{"formula": "Ca2 Ge1 Se4 Sn1", "sg": "P2/m", "xc": "r2SCAN+rVV10 shifted to the HSE06 gap", "n(589 nm) nearly ⊥ ab": 3.41, "refractive index at 589 nm for light polarized along b": 3.62, "refractive index for 589 nm light polarised at an angle of 4° to the a-axis": 3.63}